Simulation summary

Ba2Sr3CaMg2Si4O16 (P3m1) / r2SCAN / largest electronic linear electro-optic coefficient r^el 0.04 pm/V